crystal & space group & case & observed & theory & remark & result \\
\hline
C7H9N2NaO6 & No. 2 & electrons in the conduction band & - & HSE06 + SOC & The electrons are so heavy that they may hop rather than move in bands, which the calculation assumes & thermopower at 300 K for a doping level of 1e+18 cm⁻³ -753 μV/K; thermopower at 300 K for a doping level of 1e+19 cm⁻³ -555 μV/K; thermopower at 300 K for a doping level of 1e+20 cm⁻³ -355 μV/K; thermopower at 300 K for a doping level of 1e+21 cm⁻³ -141 μV/K \\
alumotantite (aluminum tantalate) & - & - & density = 7.47 g/cm³ (alumotantite) & r2SCAN & - & energy above the convex hull 0.0 meV/atom; cohesive energy of the solid 7.03 eV per atom; density 7.52 g/cc; formation enthalpy with spin-orbit coupling -3.206 eV per atom \\
monoclinic indium tantalate & - & - & bulk modulus = 179 GPa (wolframite) & HSE06+D3 & - & K0 199 GPa \\
Ti3Si & No. 223 & - & - & PBEsol & - & min. optical phonon freq. at Γ (imag. as negative) 165.8 1/cm \\
Ag3In2(PO4)3 & No. 15 & (010) surface, terminated by half a layer of Ag4O4, with 2 O beneath, from the bulk band edges & - & HSE06 & - & E_vac − E_CBM 4.57 eV \\
MoPdPt14 & No. 123 & - & - & r2SCAN & - & Pd-site Vzz 1.59 ×10²¹ V/m²; asymmetry parameter of the electric field gradient at Pd 0.00; modulus of the palladium nuclear quadrupole coupling e²Qq/h 25.4 MHz; highest nuclear quadrupole resonance frequency of palladium 7.63 MHz \\
ZrTeO5 & No. 15 & at 300 K & - & r2SCAN & - & median speed of heat-carrying phonons along the highest-κ direction 5.3 km s⁻¹; median lifetime of phonons carrying heat along the best-conducting direction 7.0 ps \\
Cd3ZnS4 & No. 31 & - & - & r2SCAN+rVV10 & - & density 4.69 g/cc; energy above the convex hull of competing phases 4 meV/atom; cohesive energy of the solid 3.08 eV per atom \\